{"compound": "C26H10N4", "space_group": "P-1", "method": "LDA", "volume of the unit cell (Z = 1) [Å³]": 402.4}
{"compound": "Zn₂SnS₄", "space_group": "No. 74", "method": "r2SCAN+rVV10", "cell volume V (Z = 4) [Å³]": 553.8}
{"compound": "Sc₂Se₃", "space_group": "No. 164", "method": "r2SCAN+rVV10", "unit cell volume (Z = 1) [Å³]": 122.4}
{"compound": "Nb₂FeB₂", "space_group": "No. 55", "method": "r2SCAN", "volume of the unit cell (Z = 4) [Å³]": 229.8}
{"compound": "MoPtGa", "space_group": "No. 65", "method": "r2SCAN", "unit cell volume (Z = 4) [Å³]": 183.0}
{"compound": "B₂SeS", "space_group": "No. 160", "method": "rev-vdW-DF2", "conventional cell volume (hexagonal axes) [Å³]": 179.4, "number of atoms in the cell": 12}
{"compound": "B2 ScRu", "space_group": "Pm-3m", "method": "r2SCAN", "volume of the unit cell [Å³]": 32.56, "number of atoms in the cell": 2}
{"compound": "NiCoF₄", "space_group": "No. 65", "method": "r2SCAN+U", "volume of the conventional unit cell [Å³]": 137.0, "number of atoms in the cell": 12}
{"compound": "monoclinic Cu₂GeS₃", "method": "r2SCAN+D3(BJ)-ATM", "conventional cell volume [Å³]": 433.1, "number of atoms in the cell": 24, "volume per atom [Å³]": 18.05}
{"compound": "KRhO₂", "space_group": "No. 194", "method": "PET-OMAD-S (machine-learned potential)", "volume of the unit cell [Å³]": 98.72, "number of formula units Z": 2, "volume per atom [Å³]": 12.34}
{"compound": "Co2GaB", "space_group": "Pmm2", "method": "r2SCAN", "volume of the unit cell (48 atoms) [Å³]": 465.6}
{"compound": "hexagonal-diamond Ge", "space_group": "P63/mmc", "method": "GFN1-xTB (tight binding)", "unit cell volume [Å³]": 97.40, "number of atoms in the cell": 4, "volume per atom [Å³]": 24.35}
{"compound": "half-Heusler HfCoBi", "space_group": "No. 216", "method": "r2SCAN+rVV10", "unit-cell volume [Å³]": 230.0, "number of formula units Z": 4}
{"compound": "As2Xe", "space_group": "P63/mmc", "method": "r2SCAN+D4", "volume of the unit cell [Å³]": 204.7, "number of formula units Z": 2}
{"compound": "Sc6N3S2O", "space_group": "C2/m", "method": "vdW-DF3-opt2", "conventional cell volume (Z = 2) [Å³]": 316.4, "volume per atom [Å³]": 13.19}
{"compound": "WRu2", "space_group": "P-1", "method": "r2SCAN", "unit cell volume [Å³]": 87.08, "number of formula units Z": 2}
{"compound": "Cu₃Sb", "space_group": "No. 194", "method": "MS1", "unit cell volume [Å³]": 113.5, "number of formula units Z": 2, "volume per atom [Å³]": 14.19}
{"compound": "KCl", "method": "PBEsol", "cell volume [Å³]": 243.8, "number of atoms in the cell": 8, "volume per atom [Å³]": 30.48}
{"compound": "Mn₂FeGe₃", "space_group": "No. 65", "method": "r2SCAN", "cell volume (12 atoms) [Å³]": 178.3, "volume per atom [Å³]": 14.86}
{"compound": "GeSSe", "space_group": "P3m1", "method": "MACE-MPA-0+D3(BJ) (machine-learned potential)", "volume of the conventional unit cell (Z = 1) [Å³]": 62.96, "volume per atom [Å³]": 20.99}
{"compound": "In₃NAs₂", "space_group": "No. 156", "method": "PBEsol", "cell volume V [Å³]": 282.6, "number of atoms in the cell": 12, "volume per atom [Å³]": 23.55}
{"compound": "Pr₂Ni₂O₇", "space_group": "No. 227", "method": "r2SCAN", "unit cell volume (88 atoms) [Å³]": 1048}
{"compound": "Y₂Sc₂BCl₅", "space_group": "No. 12", "method": "r2SCAN", "cell volume V [Å³]": 463.4, "number of atoms in the cell": 20}
{"compound": "La4Au3Pb", "space_group": "Pmm2", "method": "r2SCAN", "volume of the conventional unit cell [Å³]": 235.2, "number of atoms in the cell": 8}
{"compound": "Ru₄Ir₃RhCo₂", "space_group": "No. 5", "method": "PBEsol", "unit cell volume (20 atoms) [Å³]": 259.6}
{"compound": "Ru2CuAl3", "space_group": "Cmmm", "method": "HSE12s", "unit cell volume [Å³]": 155.8, "number of atoms in the cell": 12}
{"compound": "Ge3Se4", "space_group": "Fd-3m", "method": "r2SCAN+rVV10", "volume of the unit cell (Z = 8) [Å³]": 1368}
{"compound": "YAuO₂", "space_group": "No. 194", "method": "PET-OMAD-S+D3(BJ) (machine-learned potential)", "unit cell volume [Å³]": 126.3, "number of atoms in the cell": 8}
{"compound": "SrMgTe2", "space_group": "R-3m", "method": "LDA", "volume of the unit cell (hexagonal axes) [Å³]": 361.0, "number of atoms in the cell": 12}
{"compound": "Rb2HgPoS", "space_group": "P21/m", "method": "r2SCAN+rVV10", "volume of the unit cell [Å³]": 391.5, "number of formula units Z": 2, "volume per atom [Å³]": 39.15}
{"compound": "Na2CuPS4", "space_group": "I-42m", "method": "r2SCAN", "volume of the conventional unit cell [Å³]": 346.3, "number of atoms in the cell": 16, "volume per atom [Å³]": 21.65}
{"compound": "Lu2TeS", "space_group": "R3m", "method": "HSE06", "volume of the unit cell (hexagonal axes, 12 atoms) [Å³]": 277.5}